DFT results

Crystal; Symmetry; System; Theory; Remark; Result
C18H22CoN4O16; P-1, No. 2; -; r2SCAN+rVV10; -; ΔHf -0.4 eV/atom
AgPtO2; C2/m, No. 12; -; r2SCAN; -; "[10−1]-direction electron mass 0.40 m_0; electron effective mass along the b axis 0.63 m_0; effective electron mass at 27° to the [101] direction 0.90 m_0"
Mg2Sn2As3P; C2, No. 5; phosphorus vacancy, in the growth limit that most favours this defect; r2SCAN+rVV10 with HSE06 band edges; -; E_form (EF at midgap) 1.86 eV
MgCr2Ir3; P4/mmm, No. 123; -; r2SCAN; -; "real dielectric function ε1(633 nm) -9.9; imaginary permittivity ε″ at 633 nm 26"
Ru3Si; Pmma, No. 51; -; r2SCAN; -; ΔHf -0.3 eV/atom
C5H2Br2S3; P21/c; -; r2SCAN+rVV10; -; "energy above the convex hull 279 meV per atom; atomization energy per atom 4.43 eV/atom; ρ 2.55 g cm⁻³"
CrOF; Pmn2_1, No. 31; -; the RPA on the spins' coupling (on r2SCAN+U's orbitals); -; energy of antiparallel relative to parallel spins in the random phase approximation -11 meV per magnetic atom
Ca2IrPtZn; Imm2; -; r2SCAN; -; "R at λ = 450 nm 42 %; R at λ = 550 nm 46 %; R at λ = 633 nm 49 %; R at λ = 650 nm 50 %"
MnP-type vanadium monosulfide; -; (010) biaxial strain, ε = -1.6%; MGGAC; -; near-Fermi-level density of states (DOS, window half-width ≈ 0.2 eV) 0.839 states/eV per atom
Na2Tl2PtO6; C2/m, No. 12; -; r2SCAN; -; "hole mass along the b-axis 1.5 m_0; m* of holes at 2° from the a-axis 2.5 m_0; mh* (2° from c*) 12 m_0"
RuSbO4; P21/c; -; r2SCAN; -; gravimetric heat capacity at constant volume (298 K) 0.379 J/(g K)
BaSrZr2O6; Pmma, No. 51; ordered Pmma structure with 67% unlike-atom pairs; LDA; doubtful: it includes the strain energy of another functional's geometry; ΔHf -3.7 eV/atom
KSn2Br5; I4/mcm; (001) surface, ending in half a plane of K over 2 Br; r2SCAN+rVV10; -; scalar surface stress ½ Tr f (positive if tensile) -0.1 N/m
Mg3Au5; Cmmm, No. 65; -; r2SCAN; -; DOS at EF with SOC 0.26 per eV per atom
LiBa2OsN4; P2_1/m, No. 11; 189Os Mössbauer spectroscopy; r2SCAN; -; Os isomer shift relative to a ¹⁸⁹Ir source -2.76 mm/s
AgRhIrO6; P-31c, No. 163; -; r2SCAN; -; ΔHf -0.6 eV/atom